DFT results

| formula | symmetry | case | experimental value | theory | remark | result |
|---|---|---|---|---|---|---|
| Pu₄As₃P | Pm3̄m | +1.5% biaxial strain in the (001) plane | - | MGGAC | - | calculated bandgap 0.00 eV |
| CuAu-ordered AlGaAs₂ | - | gallium vacancy (V_Ga) | - | hybrid DFT (HSE06) | further charges may be stable | ZPL of the conduction-band-to-defect transition (initial charge state -1) 1.03 eV; reorganization energy for electron capture by the q = -1 defect 0.20 eV; avg. phonon energy (e⁻ capture at q = -1) 26 meV; emission peak energy for radiative electron capture in charge state -1 0.83 eV |
| CaSrSi₄ | P3̄m1 | - | - | DFT (r2SCAN) | - | free-carrier plasma energy without interband screening 2.98 eV; minimum Drude plasma frequency over polarization directions 2.42 eV; first (lowest) plasmon energy 13.98 eV; threshold photon energy ħω_ib for interband absorption 0.60 eV; total solar absorptance of an opaque surface 60 %; luminous transmittance T_lum for a 10 nm thin film 29 % |
| Sc₃GeTe₂ | Fddd | (001) slab, 6.0 Å film | - | HISS | doubtful: it includes the strain energy of another functional's geometry | specific surface energy 1.48 J/m² |
| Pd₉V₂Nb | I4/mmm | - | - | DFT (r2SCAN) | - | atomic volume 14.8 Å3/atom |
| tetragonal InGaAs₂(112) [zincblende (110)]/mullite-type Bi₂Al₄O₉(100) interface | - | - | - | r²SCAN+rVV10 | - | work of interfacial separation 0.663 J/m²; closest atomic contact across the interface 1.82 Å; interfacial dipole energy 1.81 eV |
| W₂V | I4/mmm | +4.5% shear strain between [001] and [110] | - | optB88-vdW | - | average DOS within approximately ±0.2 eV of the Fermi level 0.472 states/eV per atom; average vF 6.710 10⁵ m/s; E_strained − E_unstrained 9.154 meV per atom; tangential stress 4.194 GPa |
| tungstenite (WS₂) | P6₃/mmc | oxygen-rhenium pair (O_S–Re_W) | - | DFT (r2SCAN) | - | minimum energy found with respect to the nearest pair for charge +1 and defect–defect distance 3.96 Å -0.22 eV; minimum energy found with respect to the nearest pair for charge +1 and defect–defect distance 4.6 Å -0.25 eV; minimum energy found with respect to the nearest pair for charge +1 and defect–defect distance 5.06 Å -0.23 eV |
| cubic Sn₂K₂O₃ | - | - | Sn2K2O3 (rhombohedral, R-3m): density = 3.98 g/cm³ | DFT (r2SCAN) | - | density 4.13 g cm⁻³; signed distance to the hull of all other phases (positive above) -54 meV per atom; crystal binding energy relative to isolated atoms 3.98 eV per atom |
| Ba3YRhO6 | R-3c | - | - | DFT (r2SCAN) | - | convex hull distance ΔE_hull 0.0 meV per atom; crystal binding energy relative to isolated atoms 5.73 eV per atom; density 6.57 g cm⁻³ |
| HfAgNaCl₆ | P3̄1c | - | - | r²SCAN+rVV10 | - | splitting of the top two valence bands 0.00 eV |
| SnMnSr | P4/nmm | - | - | DFT (r2SCAN) | - | Sr root mean square displacement (1D RMSD) at 0 K 0.045 Å; Mn root mean square displacement (1D RMSD) at 0 K 0.050 Å; Sn root mean square displacement (1D RMSD) at 0 K 0.040 Å |
| Na2Si4O9 | Ccc2 | (010) surface | - | band alignment in G0W0 (on r²SCAN's bands) | - | IP (G0W0, most stable surface) 8.13 eV; depth of the G0W0 conduction band minimum below the vacuum level at the most stable surface -0.43 eV |
| RuBi₂AgO₈ | Cmmm | at 300 K | - | DFT (r2SCAN) | - | size of cubic forces relative to harmonic forces in per cent for classical thermal motion 17; percentage contribution of four-phonon processes to the scattering of heat-carrying phonons 8; coherence contribution to lattice thermal conductivity in percent 5 |
| Al₅Bi₃O₁₂ | Ia3̄d | - | - | DFT (r2SCAN) | - | average atomic basin volume of bismuth from Bader analysis 16.2 Å³; average atomic basin volume of aluminum from Bader analysis 3.5 Å³; average atomic basin volume of oxygen from Bader analysis 13.7 Å³ |
| Ti₃Zr₂C₅ | Immm | - | - | DFT (r2SCAN) | - | E_form -0.98 eV per atom |